Simulation summary

With HSE06+D3, we obtain for BrCl₃I₈Zr₄ [Cm] a mixing enthalpy with respect to Amm2 ZrI₂Cl and Amm2 ZrI₂Br of 0.097 meV per atom.